Simulation summary

Task: estimate the PET-OMat-S (machine-learned potential) result for hcp aluminum.
Answer: cell volume V (2 atoms) 33.02 Å³

Task: estimate the DFT (LDA) result for tetragonal TiBaN2 (#129).
Answer: conventional cell volume (8 atoms) 122.2 Å³ and volume per atom 15.27 Å³

Q: What does DFT-PBEsol give for tetragonal lead dioxide (#141)?
A: The conventional cell volume is 194.0 Å³ and the number of formula units Z is 4.

Task: estimate the rev-vdW-DF2 result for orthorhombic CrZn2S4 (#40).
Answer: cell volume (Z = 4) 600.8 Å³

Q: What does DFT (r2SCAN) give for orthorhombic NbCa2N3 (#36)?
A: The volume of the conventional unit cell (Z = 4) is 387.6 Å³ and the volume per atom is 16.15 Å³.

Task: estimate the DFT (r2SCAN) result for tetragonal Ga2InLa (#123).
Answer: unit-cell volume 94.84 Å³ and number of formula units Z 1

Task: estimate the r²SCAN0 result for orthorhombic CaLiF3 (#20).
Answer: conventional cell volume 235.0 Å³, number of atoms in the cell 20 and volume per atom 11.75 Å³

Task: estimate the HSEsol result for orthorhombic Au2Co3Ru4 (#42) (remark: not the ground state; doubtful: it relaxed to a cell whose proportions differ from the given one's by over 8%).
Answer: unit cell volume (36 atoms) 495.9 Å³ and volume per atom 13.78 Å³

Q: What does r²SCAN+rVV10 give for CoMn2S3 (P-4m2)?
A: The volume of the conventional unit cell (72 atoms) is 1423 Å³.

Task: estimate the PET-OMAD-S (machine-learned potential) result for rhombohedral Al2Ga3P4Sb (#160).
Answer: volume of the unit cell (hexagonal axes) 651.5 Å³ and number of atoms in the cell 30

Q: What does PET-OMat-S (machine-learned potential) give for trigonal CrTaTi4Si4 (#156)?
A: The cell volume V is 172.2 Å³ and the number of formula units Z is 1.

Q: What does DFT-PBEsol give for trigonal Ga2Pt2YSr (#164)?
A: The conventional cell volume (Z = 1) is 128.4 Å³.

Task: estimate the MACE-MPA-0 (machine-learned potential) result for monoclinic Ni4Ru2WMoSi10 (#5).
Answer: unit-cell volume (36 atoms) 518.9 Å³ and volume per atom 14.41 Å³

Task: estimate the SCAN+rVV10 result for Nb2S (P4/nmm).
Answer: volume of the conventional unit cell 102.4 Å³, number of atoms in the cell 6 and volume per atom 17.06 Å³

Task: estimate the DFT (LDA) result for HgInGaSe4 (Aem2).
Answer: conventional cell volume 722.1 Å³, number of atoms in the cell 28 and volume per atom 25.79 Å³

Task: estimate the r²SCAN+rVV10 result for tetragonal Pd6Sr2Rb3Ge6 (#139).
Answer: unit-cell volume (Z = 2) 952.3 Å³

Task: estimate the DFT (r2SCAN) result for rhombohedral Ni6MgSi4 (#166).
Answer: unit cell volume (hexagonal axes) 385.1 Å³ and number of formula units Z 3

Task: estimate the WC result for triclinic ZnMgGeSe3S (#1).
Answer: unit cell volume (7 atoms) 164.4 Å³

Q: What does HISS give for tetragonal Ga8Mg (#139)?
A: The cell volume (18 atoms) is 326.9 Å³ and the volume per atom is 18.16 Å³.

Task: estimate the DFT (r2SCAN) result for monoclinic NbTa3In4O16 (#5).
Answer: cell volume 584.0 Å³ and number of formula units Z 2

Q: What does vdW-DF-cx give for W2As3S4 (P312)?
A: The conventional cell volume is 387.5 Å³ and the number of formula units Z is 2.

Task: estimate the MACE-MPA-0 (machine-learned potential) result for monoclinic TaWSTe3 (#6).
Answer: volume of the unit cell (Z = 2) 319.0 Å³ and volume per atom 26.59 Å³

Q: What does DFT-PBEsol give for CdAlPSe (R3m)?
A: The volume of the conventional unit cell (hexagonal axes) is 283.7 Å³ and the number of atoms in the cell is 12.

Q: What does DFT-PBE give for tetragonal HfBa2Si2O8 (#100)?
A: The cell volume is 408.8 Å³ and the number of formula units Z is 2.

Task: estimate the r²SCAN+rVV10 result for monoclinic VKN2 (#15).
Answer: volume of the unit cell 532.2 Å³ and number of formula units Z 8

Task: estimate the MACE-MPA-0 (machine-learned potential) result for orthorhombic HfSi2GeS8 (#35).
Answer: unit-cell volume (Z = 2) 471.7 Å³ and volume per atom 19.65 Å³

Task: estimate the DFT-PBEsol result for tetragonal SnTe3 (#123).
Answer: unit cell volume 124.7 Å³ and number of formula units Z 1

Q: What does r²SCAN+rVV10 give for orthorhombic calcium trisulfide (#41)?
A: The unit-cell volume is 350.6 Å³ and the number of atoms in the cell is 16.

Task: estimate the DFT-PBEsol result for NaZnSH (R-3m).
Answer: unit cell volume (hexagonal axes, Z = 6) 390.7 Å³ and volume per atom 16.28 Å³

Q: What does DFT (r2SCAN) give for monoclinic PaCuKS4 (#11)?
A: The volume of the conventional unit cell (14 atoms) is 316.3 Å³.

Task: estimate the DFT (r2SCAN) result for tetragonal GaMoZr2 (#123).
Answer: unit cell volume 74.44 Å³ and number of atoms in the cell 4

Task: estimate the DFT-PBEsol result for rhombohedral AlAgPd2Li4 (#166).
Answer: unit cell volume (hexagonal axes, 24 atoms) 324.3 Å³